## LiAg2NpS4 (space group P2/m)
r²SCAN results
band centre from the Fermi level (filled shells, S 3p): -3.05 eV